0.16% Zr-doped Cu with 80 nm grains and Σ5(310) GBs / PBE segregation energy in McLean's isotherm / residual solute concentration in the matrix 0.017 at%